With r2SCAN, we obtain for hexagonal Hf4TlInC2 [P-6m2] a mean Bader charge on hafnium atoms of 1.64 e, a mean Bader charge on thallium atoms of -1.00 e, a mean Bader charge on indium atoms of -0.93 e and a mean Bader charge on carbon atoms of -2.32 e. With r2SCAN shifted to the HSE06 gap, we obtain for orthorhombic K2TiSi3O9·H2O [P212121] a static refractive index n(0) of 1.65, an optical dielectric constant of 2.72, a refractive index n (λ = 589 nm) of 1.67, a birefringence in the long-wavelength limit of 0.023, a birefringence (λ = 589 nm) of 0.025 and an Abbe number Vd of 39. With r2SCAN, we obtain for triclinic ordered CuIn0.5Al0.5Se0.5S1.5 [P1] (300 K) a κph ∥ a of 5.7 W/(m·K), a LTC along the b-axis of 5.5 W/(m·K) and a κph ∥ c of 5.5 W/(m·K). With r2SCAN+U, we obtain for hexagonal RbCr3F9 [P6/mmm] a plasma energy ħω_p of 1.91 eV, a root-mean-square Fermi velocity of 4.50 ×10⁵ m/s, a product of resistivity and mean free path of 60.5 ×10⁻¹⁶ Ω m², a lowest free-carrier plasma energy of 0.32 eV, a maximum plasma energy ħω_p of 3.28 eV and a ρλ product along the best axis of 20.6 ×10⁻¹⁶ Ω m². With r2SCAN+rVV10, we obtain for monoclinic RbGdCl4 [P2/c] a computed smallest direct band-gap energy Eg,dir of 3.89 eV. Calculations on triclinic Ca4CrTiV2O12 [P-1] with HSE06, on the structure from r2SCAN+U, of the electrons alone, at long wavelengths yield a refractive index of 2.381 and an optical anisotropy Δn of 0.036. Calculations on orthorhombic Ti3Ni4Si4 [Immm] with r2SCAN yield an ε1 at 633 nm of 4.8 and an imaginary part of the relative permittivity at 633 nm of 25. With r2SCAN, we obtain for cubic ordered ZrAuAl0.25Ga0.75 [P-43m] (remark: doubtful: two programs disagree under PBEsol) a refractive index n (λ = 193 nm) of 1.599. Calculations on monoclinic Ba2MoO3F4 [Cc] (300 K) with r2SCAN yield a median phonon MFP for thermal transport of 10 nm, a median phonon group velocity (heat-carrying modes) of 2.3 km/s and a κ-weighted median phonon relaxation time of 4.5 ps. Calculations on rhombohedral ScSbGa2O6 [R3] (cell parameters taken from ScSbIn2O6) with PBEsol (remark: doubtful) yield a directionally averaged hole effective mass (harmonic mean) of 5.821 m_e. Calculations on tetragonal Li2YAsO [P4/mmm] with r2SCAN+SOC yield a r²SCAN energy gap with spin-orbit interaction of 0.15 eV. Calculations on orthorhombic Sr2MnGaSe5 [Cmc21] with r2SCAN+rVV10 yield a d ln M/d ln V of 0.31 and a B of 45.5 GPa. With r2SCAN, we obtain for SrCa5Au6 [Cmmm] (remark: metallic, and in good metals electrons carry most of the heat) a bulk/shear modulus ratio of 2.51, a longitudinal acoustic velocity of 3.11 km/s, a transverse speed of sound of 1.59 km/s, an average speed of sound of 1.78 km/s, a characteristic Debye temperature Θ of 183 K and a κph,min of 0.42 W/(m·K). With r2SCAN, we obtain for Sr2CeRhO6 [P21/c] an opposite-spin valence band edge below the VBM of 0.25 eV and a conduction band edge splitting ΔEc between spin channels of 1.30 eV. Calculations on monoclinic Mg(H2SO4)2(HSO4)2 [P21/c] with r2SCAN+rVV10 yield an electron effective mass for density of states calculations of 0.55 m_e, an effective density of states at the conduction band edge at 300 K of 1e+19 cm⁻³, an energy distance from the lowest conduction band to the next of 0.53 eV, a mh* of 13 m_e, a hole DOS effective mass of 13 m_e and a Nv at 300 K of 1.2e+21 cm⁻³. With PBEsol, we obtain for monoclinic SrZrGe2O7 [C2] a lowest zone-centre optic mode frequency (negative when imaginary) of 54.90 cm⁻¹, an average electronic part of the relative permittivity of 3.723 and a zero-frequency electronic refractive index (directional average) of 1.929. Calculations on orthorhombic Tl2CuGeCl5 [Cmc21] with r2SCAN+rVV10 yield an energy above hull (E_hull) of 44 meV atom⁻¹, an energy of cohesion of 3.15 eV atom⁻¹, a density ρ of 5.18 g cm⁻³ and an E_form (SOC) of -0.951 eV atom⁻¹. Calculations on tetragonal Zn3BeO4 [I-42m] with r2SCAN (remark: signs depend on the cell's orientation) yield a Pockels coefficient r63 of -2.02 pm/V and a Pockels coefficient r41 of -1.92 pm/V. Calculations on tetragonal Y2Rh3CuGe4 [P-4m2] with r2SCAN yield a number of 4d electrons per yttrium atom in filled states of 2.0, an Y 4d-band center vs. EF (occupied states) of -2.51 eV, a number of 4d electrons per rhodium atom in filled states of 8.4, a Rh 4d-band center vs. EF (occupied states) of -2.87 eV, a number of 3d electrons per copper atom in filled states of 9.7 and a Cu 3d-band center vs. EF (occupied states) of -3.39 eV. With HSE06, we obtain for a Hf–Mg defect pair (Hf_Si–Mg_Si) in beta-trisilicon tetranitride a total spin moment for q = 0 of 0 μ_B, a total spin moment for q = -1 of 1 μ_B and a total spin moment for q = -2 of 0 μ_B. With r2SCAN+rVV10, we obtain for triclinic C18H14ClP [P-1] a normalized first moment of the occupied Cl 3p projected density of states about the VBM of -3.47 eV. With PET-MAD-S 1.6 (machine-learned potential), we obtain for hexagonal PbZnSSe [P63mc] an atomic volume of 28 Å^3/atom. With an estimate of Ce³⁺'s light (r2SCAN+U ΔSCF and a learned potential's force constants, scaled to measurement), we obtain for Sr2SF2 [P-3m1] an estimated Eem (Ce³⁺, 5d→4f) of 3.21 eV. Calculations on cubic SrLaMg2 [Fm-3m] with r2SCAN yield a formation energy of -0.1 eV atom⁻¹.